DFT results

RhIn8Bi2 (Cm); r²SCAN; V/N 26.3 A^3/atom
MgVGe (P4/nmm, No. 129), at 2 GPa; GGA-PBEsol; V/N 16.1 A^3/atom